First-principles data

Within BLYP, CrRh2Te4 (C2/m) is found to have a calculated electronic band gap of 0.00 eV.
IrNiLa (C2/m) was studied in r²SCAN, where its imaginary part of the interband dielectric function at 3 eV equals 17 and its imaginary part of the interband dielectric function at 5 eV equals 9.7.
Ni4ZrHf (F-43m) was studied in r²SCAN, where its total DOS at the Fermi energy calculated with SOC equals 0.75 per eV per atom and its E_coh with spin-orbit coupling equals 5.40 eV atom⁻¹.
Within r²SCAN+rVV10, MgZnInCl5 (C2/c) is found to have an energy above the convex hull of 24 meV/atom, a cohesive energy of 3.19 eV atom⁻¹ and a ρ_calc of 3.14 g/cc.
La2GeI2 (P-3m1) was studied in r²SCAN+rVV10, where its dNN(La–Ge) equals 3.08 angstrom and its dNN(La–I) equals 3.30 angstrom.
Within r²SCAN, Zn2Ba4O (P4/nmm) is found to have a volume of 33.0 Å³ per atom.
Sb on Al's site in Al7BN8 (Cm) (site 4b at 0.34 0.24 0.17) was studied in HSE06, where its E_ZPL (hole capture, initial charge +1) equals 2.73 eV, its lattice relaxation energy for hole capture by the +1 charge state equals 1.35 eV, its average phonon energy ⟨ħω⟩ for hole trapping at a defect of charge +1 equals 70 meV, its Huang–Rhys factor S (lower bound, hole capture, q = +1) equals 19.2, its classical nonradiative hole-trapping barrier (defect charge +1 before capture) equals 0.36 eV and its PL peak position for radiative hole capture by the +1 charge state equals 1.39 eV.
ThSbTe (P4/nmm) was studied in r²SCAN+rVV10, where its total DOS at the Fermi energy calculated with SOC equals 0.42 per eV per atom.
Within PET-OMat-S+D3(BJ) (machine-learned potential), SrZnGeS4 (I-4) is found to have a K0 of 37 GPa.
MnFe4Al3 (P4/mmm) was studied in r²SCAN (remark: the magnetic order is undecided), where its net magnetization equals 0.48 μ_B/atom.
Within r²SCAN+U, Fe3OF5 (Cmmm) is found to have a net magnetization of 0.11 μ_B/atom.
Sn2Cu3PdCo2 (Fmmm) was studied in r²SCAN (remark: doubtful), where its net magnetization equals 0.39 μ_B/atom.